Calculated properties

According to r²SCAN, MgGaAlS4 [I-4, No. 82] (remark: signs depend on the cell's orientation) has a r41 of 1.78 pm/V, a r63 of 1.40 pm/V, a r51 of -0.18 pm/V and a r13 of 0.03 pm/V.
At the r²SCAN level, MgCdGe2P4 [I-4, No. 82] (remark: signs depend on the cell's orientation) shows a r63 of -3.45 pm/V, a r41 of -3.44 pm/V, a r13 of -0.16 pm/V and a r51 of -0.15 pm/V.